{"compound": "ScCrTeO6", "space_group": "P-31c", "system": "at 600 K", "method": "r2SCAN+U", "median mean free path of heat carriers [nm]": 24, "median phonon group velocity (heat-carrying modes) [km s⁻¹]": 3.7, "median relaxation time of heat-carrying phonons [ps]": 5.6}
{"compound": "BaSbAsO6", "space_group": "P312", "system": "at 600 K", "method": "DFT (r2SCAN)", "median mean free path of heat carriers [nm]": 12, "median phonon group velocity (heat-carrying modes) [km s⁻¹]": 2.8, "median relaxation time of heat-carrying phonons [ps]": 5.0}
{"compound": "Ca3SnH2", "space_group": "Cmcm", "system": "at 300 K", "method": "DFT (r2SCAN)", "median mean free path of heat carriers [nm]": 26, "median phonon group velocity (heat-carrying modes) [km s⁻¹]": 2.4, "median relaxation time of heat-carrying phonons [ps]": 9.0}
{"compound": "Cu2MgO4", "space_group": "I4_1/a", "system": "at 600 K", "method": "DFT (r2SCAN)", "median mean free path of heat carriers [nm]": 10, "median phonon group velocity (heat-carrying modes) [km s⁻¹]": 3.5, "median relaxation time of heat-carrying phonons [ps]": 2.4}
{"compound": "Li4Ga3Si3O12Cl sodalite", "system": "at 300 K", "method": "DFT (r2SCAN)", "median mean free path of heat carriers [nm]": 83, "median phonon group velocity (heat-carrying modes) [km s⁻¹]": 2.9, "median relaxation time of heat-carrying phonons [ps]": 29}
{"compound": "Sr4P2Se", "space_group": "Fd-3m", "system": "at 600 K", "method": "r2SCAN+rVV10", "median mean free path of heat carriers [nm]": 17, "median phonon group velocity (heat-carrying modes) [km s⁻¹]": 1.9, "median relaxation time of heat-carrying phonons [ps]": 7.8}
{"compound": "PrV2O6(IO3)", "space_group": "Pbcm", "system": "at 600 K", "method": "DFT (r2SCAN)", "median mean free path of heat carriers [nm]": 2.1, "median phonon group velocity (heat-carrying modes) [km s⁻¹]": 2.2, "median relaxation time of heat-carrying phonons [ps]": 1.1}
{"compound": "Ba2Bi2O7", "space_group": "Imma", "system": "at 600 K", "method": "DFT (r2SCAN)", "median mean free path of heat carriers [nm]": 17, "median phonon group velocity (heat-carrying modes) [km s⁻¹]": 2.4, "median relaxation time of heat-carrying phonons [ps]": 6.4}
{"compound": "Co2Si-type Ni2Ge", "system": "at 300 K", "method": "DFT (r2SCAN)", "median mean free path of heat carriers [nm]": 5.3, "median phonon group velocity (heat-carrying modes) [km s⁻¹]": 2.1, "median relaxation time of heat-carrying phonons [ps]": 2.3}
{"compound": "Rb2Zr(IO3)6", "space_group": "R-3", "system": "at 300 K", "method": "DFT (r2SCAN)", "median mean free path of heat carriers [nm]": 12, "median phonon group velocity (heat-carrying modes) [km s⁻¹]": 1.8, "median relaxation time of heat-carrying phonons [ps]": 5.7}
{"compound": "In2GeS4", "space_group": "Pnma", "system": "at 300 K", "method": "DFT (r2SCAN)", "median mean free path of heat carriers [nm]": 27, "median phonon group velocity (heat-carrying modes) [km s⁻¹]": 1.8, "median relaxation time of heat-carrying phonons [ps]": 15}
{"compound": "InAlSb2", "space_group": "R3m", "system": "at 300 K", "method": "r2SCAN+rVV10", "median mean free path of heat carriers [nm]": 120, "median phonon group velocity (heat-carrying modes) [km s⁻¹]": 2.0, "median relaxation time of heat-carrying phonons [ps]": 76}
{"compound": "SnSeS", "space_group": "P6_3mc", "system": "at 600 K", "method": "r2SCAN+rVV10", "median mean free path of heat carriers [nm]": 22, "median phonon group velocity (heat-carrying modes) [km s⁻¹]": 2.6, "median relaxation time of heat-carrying phonons [ps]": 6.1}
{"compound": "Ba2Zn2P3", "space_group": "C2/m", "system": "at 300 K", "method": "r2SCAN+rVV10", "median mean free path of heat carriers [nm]": 17, "median phonon group velocity (heat-carrying modes) [km s⁻¹]": 2.3, "median relaxation time of heat-carrying phonons [ps]": 7.0}
{"compound": "SrP3", "space_group": "C2/m", "system": "at 300 K", "method": "DFT (r2SCAN)", "median mean free path of heat carriers [nm]": 37, "median phonon group velocity (heat-carrying modes) [km s⁻¹]": 2.9, "median relaxation time of heat-carrying phonons [ps]": 11}
{"compound": "CaSmCuO3Cl", "space_group": "P4/nmm", "system": "at 300 K", "method": "DFT (r2SCAN)", "median mean free path of heat carriers [nm]": 4.1, "median phonon group velocity (heat-carrying modes) [km s⁻¹]": 2.7, "median relaxation time of heat-carrying phonons [ps]": 2.1}